Calculated properties

Formula; Space group; Method; Result
rhombohedral HgCN₂ (mercury(II) cyanamide); R3̄m, #166; DFT-r2SCAN; volume of the conventional unit cell (hexagonal axes, Z = 3) 169.2 Å³
orthorhombic ScTi₂N; Cmmm, #65; DFT-r2SCAN; volume of the conventional unit cell (Z = 2) 121.0 Å³
tetragonal CdAl₂Te₄; P4̄2m, #111; DFT-PBEsol; volume of the conventional unit cell (7 atoms) 222.0 Å³
orthorhombic BaCaCdSb₂; Cmc2₁, #36; r2SCAN+rVV10; "volume of the conventional unit cell 656.6 Å³; number of atoms in the cell 20"
tetragonal SrInN; P4/nmm, #129; DFT (LDA); "volume of the conventional unit cell (6 atoms) 118.1 Å³; volume per atom 19.68 Å³"
La2WO6; P212121; r2SCAN+U; "volume of the conventional unit cell (Z = 4) 535.3 Å³; volume per atom 14.87 Å³"
trigonal Y₂Ge₃S₃Br₃; P3̄1m, #162; DFT-r2SCAN; "volume of the conventional unit cell (22 atoms) 644.2 Å³; volume per atom 29.28 Å³"
cubic IrRhIn₂; Fm3̄m, #225; BEEF-vdW; volume of the conventional unit cell (16 atoms) 278.0 Å³
TiW3CN3; Pmm2; DFT-PBEsol; "volume of the conventional unit cell 79.44 Å³; number of formula units Z 1"
monoclinic Li₂YBiTe₄; P2/m, #10; PET-MAD-S 1.6 (machine-learned potential); "volume of the conventional unit cell 234.5 Å³; number of atoms in the cell 8"
KURuO6; F-43m; DFT-r2SCAN; volume of the conventional unit cell (36 atoms) 515.9 Å³
orthorhombic Mo₂Sn₃Ge; Fmm2, #42; BEEF-vdW; "volume of the conventional unit cell 488.2 Å³; number of atoms in the cell 24"
CaYCu; Cmcm; r2SCAN+rVV10; volume of the conventional unit cell (12 atoms) 337.4 Å³
Hf4NiGe; I422; DFT-PBEsol; volume of the conventional unit cell (12 atoms) 217.6 Å³
NaAlGe; P4/nmm; DFT-r2SCAN; volume of the conventional unit cell (6 atoms) 126.4 Å³
tetragonal silver indium selenide; -; DFT-r2SCAN; "volume of the conventional unit cell 449.1 Å³; number of atoms in the cell 16"